Calculated properties

* Y2Ga5 (C2/m): r²SCAN first-neighbor distance r(Ga–Ga) 2.40 Å, closest Y–Ga contact distance 3.01 Å
* MnFe2IrO6 (P1): HSE largest site-resolved magnetic moment 3.90 μ_B, saturation magnetisation μ_0M_s 0.45 T, lowest energy among non-FM spin configurations, referenced to FM -111 meV per magnetic atom